Simulation summary

With DFT (r2SCAN), we obtain for intermetallic LiMg3Rh2 [P-3m1, no. 164] a unit cell volume (12 atoms) of 185.6 Å³.
Calculations on TaNbMnB4 (tantalum niobium manganese boride) [Imm2, no. 44] with DFT (r2SCAN) yield a unit cell volume of 136.0 Å³ and a number of formula units Z of 2.
With MACE-MPA-0 (machine-learned potential), we obtain for IrGe [P213] a unit cell volume of 117.4 Å³ and a number of formula units Z of 4.
With r²SCAN+D3(BJ), we obtain for AuAsSe [Pca2_1, no. 29] a unit cell volume of 277.0 Å³ and a number of formula units Z of 4.
Calculations on wurtzite boron monophosphide [P6_3mc, no. 186] with GFN1-xTB (tight binding) yield a unit cell volume (4 atoms) of 47.93 Å³ and a volume per atom of 11.98 Å³.
Calculations on nickel monogermanide (NiGe) [P2_13, no. 198] with MACE-MPA-0 (machine-learned potential) yield a unit cell volume of 103.8 Å³ and a number of formula units Z of 4.
With DFT (r2SCAN), we obtain for Pt2InGe (platinum indium germanide) [Pmn2_1, no. 31] a unit cell volume of 142.1 Å³ and a number of atoms in the cell of 8.
With DFT-PBE, we obtain for potassium calcium trifluoride (KCaF3) [Pm-3m, no. 221] a unit cell volume of 89.83 Å³ and a number of formula units Z of 1.
With r²SCAN+D4, we obtain for BiB15Se16 [Cm, no. 8] a unit cell volume of 1115 Å³, a number of formula units Z of 2 and a volume per atom of 17.42 Å³.
With PET-MAD-S 1.6 (machine-learned potential), we obtain for AlGaPAs [Pmc21] a unit cell volume of 173.1 Å³, a number of atoms in the cell of 8 and a volume per atom of 21.64 Å³.
With BEEF-vdW, we obtain for intermetallic HfZrCo2Zn [C2, no. 5] a unit cell volume (10 atoms) of 158.4 Å³ and a volume per atom of 15.84 Å³.
With DFT (r2SCAN), we obtain for Bi2ZnO5 [Pbca] a unit cell volume (64 atoms) of 892.2 Å³.
With r²SCAN+D3(BJ), we obtain for Hf4TiN5 (hafnium titanium nitride) [I4/m, no. 87] a unit cell volume of 222.8 Å³, a number of formula units Z of 2 and a volume per atom of 11.14 Å³.
With DFT (LDA), we obtain for Hf3Mo3C2N4 [P3m1, no. 156] a unit cell volume of 128.8 Å³ and a number of formula units Z of 1.
Calculations on ScPSe [P4/nmm, no. 129] with DFT (r2SCAN) yield a unit cell volume (Z = 2) of 109.6 Å³.
With DFT (r2SCAN), we obtain for CSi3 [P-4m2, no. 115] a unit cell volume (Z = 1) of 58.80 Å³.
With DFT (r2SCAN), we obtain for InAl2Sb3 [Imm2] a unit cell volume of 375.3 Å³, a number of atoms in the cell of 12 and a volume per atom of 31.27 Å³.
Calculations on Tl2WO6 (thallium tungsten oxide) [P321, no. 150] with DFT (r2SCAN) yield a unit cell volume (27 atoms) of 358.8 Å³.
With vdW-DF-C09, we obtain for Ca2HfO4 [Pbam] a unit cell volume of 181.3 Å³ and a number of formula units Z of 2.
With r²SCAN+U, we obtain for Cu3MgV4O14 (copper magnesium vanadium oxide) [P1, no. 1] a unit cell volume (Z = 1) of 294.1 Å³.
With PET-OMat-S (machine-learned potential), we obtain for nickel monoaluminide (NiAl) [R-3m, no. 166] a unit cell volume (hexagonal axes) of 75.33 Å³, a number of formula units Z of 3 and a volume per atom of 12.55 Å³.
Calculations on C4H12Al2B12Cl12 [P2_1/c, no. 14] with SevenNet-0+D3(BJ) (machine-learned potential) yield a unit cell volume of 1273 Å³ and a number of formula units Z of 2.
With optB88-vdW, we obtain for ZnSnS2 [Imma] a unit cell volume of 398.5 Å³ and a number of formula units Z of 4.
With DFT (r2SCAN), we obtain for shandite-type Ni3Tl2S2 a unit cell volume (hexagonal axes) of 362.2 Å³ and a number of formula units Z of 3.